Computed values

formula; symmetry; case; functional; remark; surface formation energy [J/m^2]
CuAlHf2N4(0001) surface; P3m1; -; r2SCAN meta-GGA; may be polar; 1.89
CuAlGeTe4(211) surface; I-4; -; r2SCAN meta-GGA; -; 0.42
Y2PbTe4(001) surface; C2/m; d_slab = 13.6 Å; MACE-MPA-0 (machine-learned potential); -; 0.59
Cu2ScO4; C2/c; (110) surface; r2SCAN+U; may be polar; 1.46
MgPd4Al3(114) surface; I4/mmm; -; r2SCAN meta-GGA; -; 1.33
La3Ni2Ge2(111) surface; Pbcm; treated as non-magnetic; DFT (PBEsol); -; 1.08
CaPb3(100) surface; Pm-3m; -; r2SCAN meta-GGA; -; 0.49
Sr11GdBi11Cu12MgS36(11-1) surface; Pm; -; r2SCAN meta-GGA; perhaps lowered by a distortion; 0.47
Ta3Nb2Ge4(20-1) surface; P21/c; -; r2SCAN meta-GGA; -; 1.71
CaZnSn(110) surface; F-43m; d_slab = 11.7 Å; PET-MAD-S 1.6 (machine-learned potential); -; 0.86
BeV2O6(2-1-11) surface; P3212; -; r2SCAN meta-GGA; -; 0.72
Mg2Y2Cu(010) surface; Ibam; d_slab = 13.5 Å; r2SCAN meta-GGA; -; 1.03
Ba2SrTeO6(20-1) surface; C2/m; terminated by a half layer of Sr over BaO2; r2SCAN meta-GGA; -; 1.10
FeNi3(10-10) surface; P63/mmc; terminated by 2 Ni over FeNi; r2SCAN meta-GGA; -; 2.41
Ag2Mg2SeO6(010) surface; C2/m; terminated by AgMg over 2 O; r2SCAN meta-GGA; -; 0.97
Ta2AlC(11-20) surface; R3m; d_slab = 6.1 Å; DFT (PBEsol); -; 3.09
MnO2(221) surface; Pbcn; -; r2SCAN+U; -; 1.48
ordered RhIn0.75Ga0.25(110) surface; P4/mmm; -; r2SCAN meta-GGA; -; 1.39
Ta2W3Si10(11-1) surface; C2/m; -; r2SCAN meta-GGA; -; 2.27
Mn7Pt9; I4/mmm; (100) surface; r2SCAN meta-GGA; -; 2.07
Sr3Si2As4(001) surface; C2/c; d_slab = 9.3 Å; mBEEF; doubtful: it includes the strain energy of another functional's geometry; 0.43
TaWMo2(010) surface; Imm2; d_slab = 4.5 Å; DFT (PBEsol); -; 3.16
LaRh3B2(0001) surface; P6/mmm; terminated by a half layer of Rh over LaB2; r2SCAN meta-GGA; -; 1.65
NaAgF4; I4/mcm; (001) surface; r2SCAN meta-GGA; -; 0.49